When ZrPtGe [F4̄3m, No. 216] is calculated with DFT (r2SCAN), the highest polar LO phonon frequency is 225 cm-1.

When SrGa2O4 [P21/c] is calculated with DFT (r2SCAN), the highest polar LO phonon frequency is 804 cm-1.

When Sr₂NbMoO₆ [C2/m, No. 12] is calculated with r2SCAN+U and HSE06, the highest polar LO phonon frequency is 734 cm-1.

We ran DFT (r2SCAN) on BaZn₂P₂ [I4/mmm, No. 139] and found that its highest polar LO phonon frequency is 311 cm-1.